At the DFT-r2SCAN level, half-Heusler HfRhSb (100) (terminated by half a plane of Rh over HfSb, from the bulk band edges) shows a surface ionization energy of 4.3 eV. At the DFT-r2SCAN level, YSc2AlC (P4/mmm) shows a lattice constant a of 4.542 Å, a lattice constant c of 4.837 Å, a density of 3.625 g/cm³ and a mean distance to the nearest neighbour of 2.489 Å. According to DFT-r2SCAN, CoIrLiSi (R-3m, No. 166) (superlattice, 2/2 stacking) has a volume of 11 Å³ per atom. According to DFT-r2SCAN, AgMg6Pt2 (10-11) (P-3m1, No. 164) (7.2 Å thick) has a surface energy of 0.9 J/m². According to DFT-r2SCAN, NaSrP3O9 (P-1) has a bulk modulus of 53 GPa. According to HSE06+SOC, mobile electrons in lanthanum orthoniobate (P2/c, No. 13) has a Seebeck coefficient at 600 K (doping 1e+18 per cm³) of -713 μV/K, a Seebeck coefficient at 600 K (doping 1e+19 per cm³) of -514 μV/K, a Seebeck coefficient at 600 K (doping 1e+20 per cm³) of -318 μV/K and a Seebeck coefficient at 600 K (doping 1e+21 per cm³) of -138 μV/K. At the DFT-r2SCAN level, Y dissolved in Al at 400 K shows a volume added per dissolved atom of 18.1 Å³. According to DFT-PBEsol, ordered Ga0.5Al0.5As0.75Sb0.25 (Cmm2, No. 35) (+1% strain applied along the [010] axis) has an energy relative to the unstrained cell of 0.728 meV/atom and a uniaxial stress, positive in tension of 0.959 GPa. According to r²SCAN+rVV10 shifted to the HSE06 gap, C2H3AgN3O4Re (P-1, No. 2) has a refractive index at 589 nm (nearly perpendicular to the bc plane) of 1.87, a refractive index at 589 nm (at 22° from b) of 1.97 and a refractive index at 589 nm (at 22° from c) of 1.99. According to DFT-r2SCAN, Hf4C2BiP (P-6m2) has a unscreened plasma energy of free electrons of 3.92 eV, a least unscreened plasma energy over polarisations of 1.64 eV, a lowest plasmon of 19.63 eV, a plasmonic quality −ε1/ε2 at 633 nm of 0.17, a sunlight absorbed by an opaque piece of 42 % and a daylight through a 10 nm film of 29 %. According to DFT-HSE06, FrGaP (Immm, No. 71) has a theoretical band gap of 0.2 eV. According to DFT-r2SCAN, Ba2O6RuTl (C2/m, No. 12) has a nearest neighbours (Ru–O) of 1.96 Å, a nearest neighbours (Tl–O) of 2.23 Å and a nearest neighbours (Ba–O) of 2.71 Å.